First-principles data

Calculations on Fe13Ge2 [C2/m] with r2SCAN yield a cell volume of 357.3 Å³ and a number of formula units Z of 2.
Calculations on Li2ThF6 [I4/m] with HSE06 yield a volume of the unit cell (36 atoms) of 536.0 Å³.
With r²SCAN+rVV10, we obtain for RuF2I2 [Cmmm] a volume of the conventional unit cell of 229.8 Å³ and a number of formula units Z of 2.
Calculations on Sb4N6O [Pnnm] with MACE-MPA-0 (machine-learned potential) yield a volume of the conventional unit cell (22 atoms) of 505.2 Å³.
Calculations on Mg3Zr4 [I4/mmm] with PET-MAD-S 1.6 (machine-learned potential) (remark: doubtful: this method may have relaxed the cell to another structure than the given one) yield a volume of the conventional unit cell of 325.1 Å³ and a number of atoms in the cell of 14.
Calculations on CsScO(CO3) [P-62m] with r²SCAN+rVV10 yield a cell volume (21 atoms) of 306.2 Å³.
Calculations on FeNi5 [Cmmm] with r2SCAN yield a volume of the unit cell (Z = 2) of 128.6 Å³ and a volume per atom of 10.72 Å³.
With PBEsol, we obtain for Pb6MgSe7 [I4/mmm] a unit cell volume (28 atoms) of 769.7 Å³ and a volume per atom of 27.49 Å³.